Computed values

Q: What does DFT-r2SCAN give for YScMg in P4/nmm?
A: The net spin moment is 0.0 Bohr magnetons per atom.

Q: What does r2SCAN+rVV10 give for K5AgO2Se in P4/mmm?
A: The number of 3p electrons per potassium atom in filled states is 6.0, the centre of gravity of the occupied K 3p states with respect to the top of the valence band is -13.53 eV, the number of 4d electrons per silver atom in filled states is 9.6, the centre of gravity of the occupied Ag 4d states with respect to the top of the valence band is -3.51 eV, the number of 2p electrons per oxygen atom in filled states is 5.3 and the centre of gravity of the occupied O 2p states with respect to the top of the valence band is -1.33 eV.

Q: What does DFT-r2SCAN give for SrSc2S3 in P-3m1?
A: The Fermi-level density of states is 0.37 per eV per atom.

Task: estimate the r2SCAN+rVV10 result for non-crystalline SiH (atomic ratio Si:H = 76:24, 2.240 g/cc) (remark: a learned potential made the glass).
Answer: tensile modulus 90.478 GPa, average CN 4.011, average bond length 2.328 Å, formation energy 0.237 eV atom⁻¹ and hydrostatic pressure 4.268 GPa

In the lab, Ca (Im-3m) shows a density of 1.52 g/cm³ (bcc, 753 K).
Q: What does DFT-r2SCAN give for beta-calcium?
A: The calculated density is 1.54 g/cc, the energy relative to competing phases is 16 meV atom⁻¹ and the N(E_F) is 1.51 per eV per atom.

Task: estimate the DFT-r2SCAN result for zinc at the gallium position (Zn_Ga) in Na3GaI4 in I4/mmm (1 of 4 replaced).
Answer: a 6.457 Å, length of lattice vector c 13.00 Å, mean dopant-site bond length (CN = 6) 3.168 Å and relative change in volume per atom -1.446 %

Task: estimate the DFT-HSE06 result for CdGa4Sb4S in R3m.
Answer: theoretical bandgap energy 0.8 eV

When CrO3 (Ama2) is measured, the cohesive energy is 1733.6 kJ/mol (298.15 K, atomisation enthalpy at 298 K) and the density is 2.74 g/cm³.
Q: What does r2SCAN+rVV10 give for CrO3 in Amm2?
A: The E_above_hull is 101 meV atom⁻¹, the cohesive energy (E_coh) is 4.67 eV atom⁻¹ and the calculated density is 2.88 g/cc.

Q: What does DFT-r2SCAN give for Y5Ir2Ga in I4/mcm?
A: The ρλ along the worst axis is 27.1 ×10⁻¹⁶ Ω m² and the current spin polarization is 6 %.

Q: What does DFT-r2SCAN give for SrSm2FeS5 in I4/mcm (remark: 4f moments left out; the magnetic order is undecided)?
A: The highest magnetic moment on any atom is 3.22 μB, the net magnetization is 0.23 T, the absolute value of the spin polarization at E_F is 100 % and the ferromagnetic stabilization energy relative to the lowest competing magnetic order is -2 meV per magnetic atom.

Task: estimate the DFT-r2SCAN result for MgZn2S3 in Imm2.
Answer: maximum phonon frequency 404 1/cm, frequency of the highest longitudinal optical (LO) mode at the Γ point 404 1/cm, centroid of the phonon DOS 225 1/cm, T_D derived from the average phonon frequency 432 K, max. phononic bandgap width 17 1/cm and energy of zero-point lattice vibrations 41.9 meV atom⁻¹

Task: estimate the r2SCAN+D3(BJ) result for HfVSe4 in P2/m.
Answer: cell volume per atom 23 Å^3/atom

Q: What does r2SCAN+rVV10 give for C14H13BN6ORuS in P-1?
A: The first-neighbor distance r(C–H) is 1.08 Å, the first-neighbor distance r(C–O) is 1.16 Å, the first-neighbor distance r(B–H) is 1.20 Å, the first-neighbor distance r(C–N) is 1.34 Å, the distance between nearest carbon atoms is 1.36 Å and the first-neighbor distance r(C–S) is 1.74 Å.

Task: estimate the Boltzmann equation in r2SCAN+rVV10 result for InAsSe in P-1 (temperature: 300).
Answer: direction-averaged lattice contribution to the thermal conductivity at 300 K from Boltzmann transport theory at the r2SCAN level 2.77 W/(m K), κ_lat along the lowest-conductivity axis (T = 300 K, BTE, r²SCAN) 0.82 W/(m K), r2SCAN Boltzmann-transport lattice thermal conductivity anisotropy (highest/lowest direction) at 300 K 4.67, mean phonon Γ/ω at 300 K (r2SCAN BTE) 1.00 % and fractional contribution of intermode tunnelling to κ_ph at T = 300 K from the phonon Boltzmann equation in r2SCAN 4.00 %

Task: estimate the DFT-r2SCAN result for ZrCrPt6 in P4/mmm.
Answer: Cr quadrupolar coupling constant C_Q (absolute value) 7.40 MHz and highest Cr NQR frequency 3.70 MHz

Q: What does DFT-r2SCAN give for Mn5B2As in I4/mcm?
A: The principal EFG component V_zz at the B site is 0.37 ×10²¹ V/m², the η of the EFG at B is 0.06, the B quadrupolar coupling constant C_Q (absolute value) is 0.367 MHz, the highest B NQR frequency is 0.184 MHz, the principal EFG component V_zz at the As site is 5.92 ×10²¹ V/m² and the η of the EFG at As is 0.00.